[r2SCAN meta-GGA] Zn7Ga3 (space group C2/m, No. 12): 11 component of the elastic stiffness tensor in Voigt notation = 68.4 GPa, 12 component of the elastic stiffness tensor in Voigt notation = 59.5 GPa, 13 component of the elastic stiffness tensor in Voigt notation = 57.0 GPa, 22 component of the elastic stiffness tensor in Voigt notation = 102 GPa, 23 component of the elastic stiffness tensor in Voigt notation = 38.8 GPa, 33 component of the elastic stiffness tensor in Voigt notation = 231 GPa
[r2SCAN meta-GGA] TiTa2VC4 (space group P2/m, No. 10): 44 component of the elastic stiffness tensor in Voigt notation = 236 GPa, 55 component of the elastic stiffness tensor in Voigt notation = 233 GPa, 66 component of the elastic stiffness tensor in Voigt notation = 219 GPa, 15 component of the elastic stiffness tensor in Voigt notation = -26.6 GPa, 25 component of the elastic stiffness tensor in Voigt notation = 12.4 GPa, 35 component of the elastic stiffness tensor in Voigt notation = -6.6 GPa
[r²SCAN+SOC] AlPO4 (space group P21, No. 4), holes in the valence band: thermopower at 600 K for a doping level of 1e+18 cm⁻³ = 787 μV K⁻¹, thermopower at 600 K for a doping level of 1e+19 cm⁻³ = 589 μV K⁻¹, thermopower at 600 K for a doping level of 1e+20 cm⁻³ = 391 μV K⁻¹, thermopower at 600 K for a doping level of 1e+21 cm⁻³ = 198 μV K⁻¹
[r²SCAN with HSE06 band edges] Zr(PO4)F (space group C2/c, No. 15), V_F center (remark: further charges may be stable): emission FWHM at 300 K for hole capture in charge state 0 = 0.87 eV
[RPBE] trirutile CoSb2O6: vL = 6.49 km s⁻¹, transverse sound velocity = 3.61 km s⁻¹, T_Debye = 513 K
[DFT (PBEsol)] IrAlF6 (space group R-3, No. 148), V_Ir⁰ center, 32-atom cell, chemical potentials of the pure elements: formation energy = 2.91 eV
[r²SCAN with HSE06 band edges] MoN2 (space group P63/mmc, No. 194), P_N center, host decomposition products as atomic reservoirs: ΔHf (EF = E_VBM + Eg/2) = 2.76 eV
[r²SCAN with HSE06 band edges] Ti2O(PO4)2 (space group P-1, No. 2), Ga_Ti center, Wyckoff position 2i (0.14, 0.38, 0.31) (remark: further charges may be stable): (0/1−) acceptor level above the valence band = 1.68 eV, (0/1−) acceptor level below the conduction band = 3.12 eV
[r2SCAN meta-GGA] Pd6CuZn5 (space group Cmmm, No. 65): average net Bader charge per Pd atom = -0.44 e, average net Bader charge per Cu atom = 0.19 e, average net Bader charge per Zn atom = 0.48 e
[r2SCAN meta-GGA] CsNa2Si17 (space group Fd-3m, No. 227): bare intraband plasma frequency ħω_p = 2.11 eV, lowest plasmon frequency = 15.21 eV, αs (opaque sample) = 62 %, visible transmittance T_vis at a film thickness of 10 nm = 64 %, avg. Im ε_inter for λ from 800 to 2500 nm = 14
[r2SCAN meta-GGA] 1H-CaAlSi (space group P-6m2): energy below which phonons contribute half of the electrical resistivity at 77 K = 7.7 meV
[r²SCAN with HSE06 band edges] Sr2LaGaO5 (space group Fmmm, No. 69), V_O center, atomic position 8e: 0.25, 0.25, 0 (remark: further charges may be stable): zero-phonon transition energy for hole capture by the q = +1 defect = 3.43 eV, lattice relaxation energy for hole capture by the +1 charge state = 0.94 eV, average phonon energy ⟨ħω⟩ for hole trapping at a defect of charge +1 = 43 meV, lower-bound Huang-Rhys factor for capture of a hole by the defect with charge +1 = 21.8, classical activation energy for non-radiative capture of a hole by the defect with charge +1 = 1.63 eV, peak photon energy emitted if hole capture by the +1 charge state is radiative = 2.48 eV
[r2SCAN meta-GGA] Gd2Ta2O5N2 (space group I4122): incompressibility = 188 GPa
[r²SCAN+U] Ra2ScNpO6 (space group Fm-3m, No. 225): magnitude of the Np spin magnetic moment with spin-orbit coupling = 1.71 μ_B
[HSE06 hybrid DFT] Ba2LaAg3O6 (space group P4/mmm, No. 123): calculated band-gap energy = 0.00 eV
[PBE0] YAcO3 (space group Pnma, No. 62): calculated direct gap Eg^dir = 6.73 eV, calculated band gap including spin-orbit coupling = 6.54 eV, ρ_calc = 7.61 g cm⁻³, energy relative to the most stable decomposition products = -2 meV/atom